## Al_Si at the B-type CoSi2/Si(111) interface, 1.95×10¹⁴ cm⁻²
r²SCAN results
remark: an idealized interface; this method failed its lab check
change in electron barrier height upon doping: 0.01 eV

## W impurity on the Ti site at the interface between C54-phase TiSi2(010) and Si(001), 1.35×10¹⁴ cm⁻²
r²SCAN results
remark: an idealized interface; this method failed its lab check
change in electron barrier height upon doping: 0.03 eV

## Al substituting for Si at the C54-TiSi2(311)/Si(111) interface, 0.43×10¹⁴ cm⁻²
r²SCAN results
remark: an idealized interface; this method failed its lab check
change in electron barrier height upon doping: 0.04 eV

## Pt impurity at the Ni site of the NiSi(100)/Si(111) heterointerface, 0.65×10¹⁴ cm⁻²
r²SCAN results
remark: an idealized interface; this method failed its lab check
change in electron barrier height upon doping: 0.00 eV

## B in place of Si at the interface of CoSi(001) on Si(001), 1.35×10¹⁴ per cm²
HSE results
remark: an idealized interface; the same calculation in r2SCAN failed its lab check
change in electron barrier height upon doping: 0.24 eV

## IrSi(001)/Si(111) contact with P dopant atoms on interfacial Si sites, 1.3×10¹⁴ cm⁻²
HSE results
remark: an idealized interface; the same calculation in r2SCAN failed its lab check
change in electron barrier height upon doping: -0.61 eV

## Pt in place of Zr at the interface of ZrB2(0001) on GaN(0001), 2.85×10¹⁴ per cm²
r²SCAN results
remark: carriers limit the shift; a lone dopant may differ; an idealized interface; this method failed its lab check on Si and Ge
change in electron barrier height upon doping: -0.47 eV